AgMg2InSe4 [Cm] was studied in DFT (r2SCAN), where its total magnetic moment per atom equals 0.00 Bohr magnetons per atom.
SrLaSiO3N [Pnma] was studied in DFT (r2SCAN), where its total magnetic moment per atom equals 0.00 Bohr magnetons per atom.